Calculated properties

| crystal | symmetry | case | theory | remark | result |
|---|---|---|---|---|---|
| monoclinic In3GaSeS3 | Pm | - | r²SCAN | - | a 4.816 Å; unit-cell edge length b 3.916 Å; c-axis lattice parameter 10.49 Å |
| monoclinic KNa2GaI4 | P2/m | - | r2SCAN+rVV10 | - | electron effective mass along [010] 0.35 m_e; electron m* (∥ c) 0.43 m_e; me* (⊥ bc) 1.9 m_e |
| TiNiGe half-Heusler | - | temperature: 300 K | r²SCAN | - | cutoff frequency for 50% of the phonon heat transport 108 cm⁻¹; cutoff frequency for 90% of the phonon heat transport 210 cm⁻¹ |
| triclinic niobia (Nb2O5) | P1 | oxygen vacancy, crystallographic site 1a located at 0.86, 0.31, 0.41 | r2SCAN with HSE06 band edges | further charges may be stable | E(2+/+) - E_VBM 2.24 eV |
| monoclinic K3Ce2ZrS6 | C2/m | - | r2SCAN+rVV10 | - | net magnetization 0.00 μ_B/atom |
| monoclinic CaCu3SnTc3O12 | P21/m | - | r2SCAN+U | the magnetic order is undecided | site magnetic moment (max.) 1.63 μB; net magnetization 0.16 T; energy change from FM to the most stable non-FM ordering -160 meV per magnetic atom |
| trigonal Ti3S4Te2 | P3m1 | - | HSE06+D3(BJ) | - | density of states within about 0.2 eV of the Fermi energy 0.244 states/eV per atom; G_Hill 33.50 GPa; E_VRH 80.93 GPa; elastic stiffness constant C11 126.8 GPa; elastic stiffness constant C12 27.58 GPa; elastic stiffness constant C13 15.95 GPa |
| orthorhombic Tb2Mg3Ni2 | Cmmm | - | r²SCAN | - | free-carrier plasma frequency 4.25 eV; vF,rms 4.89 ×10⁵ m/s; λ × ρ0 14.5 ×10⁻¹⁶ Ω m²; smallest intraband plasma frequency 3.69 eV; maximum plasma frequency 4.71 eV; ρλ product along the best axis 12.3 ×10⁻¹⁶ Ω m² |
| orthorhombic Sc2HfIr | Cmcm | - | r²SCAN | - | density of electronic states at εF 0.79 per eV per atom |
| Mg2NiCuGeP | Pmm2 | (111) surface, no spin | PBEsol | - | surface energy 1.08 J m-2 |
| trigonal Yb3P2S8 | P-3m1 | - | r2SCAN+rVV10 | - | Re(ε) at 633 nm 4.6; imaginary part of the dielectric function at 633 nm 1.8 |
| RuRh3Au4 | C222 | - | PBEsol | - | average volume per atom 15.2 Å^3/atom |